DFT results

| Formula | Space group | System | Method | Remark | Result |
|---|---|---|---|---|---|
| AgGaSn3 | #12 | - | DFT (r2SCAN) | - | C46 -3.0 GPa |
| KTl2V3F12 | #166 | - | r2SCAN+U | - | electron density-of-states effective mass 4.6 mₑ; conduction-band effective DOS at 300 K 2.4e+20 cm^-3; energy of the next same-spin conduction band above the lowest conduction band 0.18 eV; separation between the spin-up and spin-down conduction band minima 1.33 eV; mh* 6.0 mₑ; hole DOS mass mdh 4.9 mₑ |
| Be2SeS | P-4m2 | electrons | r2SCAN + SOC | - | maximum PF/τ at 300 K with a Seebeck coefficient of at least 100 μV/K in magnitude 2.5 ×10¹⁰ W/(m K² s); maximum PF/τ at 600 K with a Seebeck coefficient of at least 100 μV/K in magnitude 10 ×10¹⁰ W/(m K² s); maximum PF/τ at 900 K with a Seebeck coefficient of at least 100 μV/K in magnitude 25 ×10¹⁰ W/(m K² s) |
| LaCu3Se3 | #148 | - | DFT (r2SCAN) | - | formation energy per atom -0.91 eV/atom |
| PtS2 | Fd-3m | (001) surface, 5.0 Å film | DFT (r2SCAN) | - | nearest-neighbor distance averaged over all atoms 2.327 angstrom; height difference between the highest and lowest nuclei in the film 2.582 angstrom; shortest interatomic distance 2.304 angstrom |
| NaCeIn2I6 | #146 | - | r2SCAN+U | - | net magnetization 0.026 T |
| Sc2MgIr4In | #123 | 193Ir Mössbauer resonance | DFT (r2SCAN) | - | Ir isomer shift δ (vs. Ir metal) -0.09 mm/s |
| Y2Cu7Zn3 | P2/m | - | DFT (r2SCAN) | - | energy width ΔE of the hyperbolic window 0.00 eV; interband ε2 averaged over 800–2500 nm 38 |
| Ba2YWO6 | #84 | - | hybrid DFT (HSE06) | - | optical dielectric constant 4.92; index of refraction 2.22; n_max − n_min 0.125; normal-incidence reflectance below the band gap 0.143; electronic polarisability 20.2 Å³ per formula unit |
| tetragonal AlInP2(112) [zincblende (110)]/tetragonal Si3Ge(112) [diamond structure (110)] | - | - | hybrid DFT (HSE06) | not checked against measurements | VBO (AlInP2 − Si3Ge) -0.73 eV; CBO (AlInP2 − Si3Ge) 0.61 eV |
| Zr4CuZn | #123 | - | DFT (r2SCAN) | - | min. optical phonon freq. at Γ (imag. as negative) 79.92 cm-1 |
| Ba3CaSe4 | #221 | - | DFT (PBEsol) | - | vL (polycrystal) 3.937 km s⁻¹; polycrystalline shear wave velocity 2.244 km s⁻¹; Debye temperature from elastic constants 231.2 K |
| C6H4CaN2O5 | P21/c | - | r2SCAN+rVV10 shifted to the HSE06 gap | - | 589 nm refractive index along an indicatrix axis inclined at 24° to a 1.54; n(589 nm) at 48° from c 1.81; refractive index n along [010] at λ = 589 nm 1.87 |
| ScMgZn2 | #225 | - | DFT (r2SCAN) | - | perceptual lightness L* 72; a* coordinate in CIELAB color space 7; b* coordinate in CIELAB colour space -1; CIE 1976 a,b chroma 7 |
| bcc Li(111) deposited on hexagonal Nb4AlC3(0001) | - | - | r2SCAN+rVV10 | - | work per unit area to separate the interface into two free surfaces 2.17 J m⁻²; shortest interatomic distance across the interface 2.67 angstrom; work function difference (Li minus Nb4AlC3) -1.38 eV |
| HfRu2Se6 | #12 | - | r2SCAN+rVV10 | - | V/N 22.1 Å³/atom |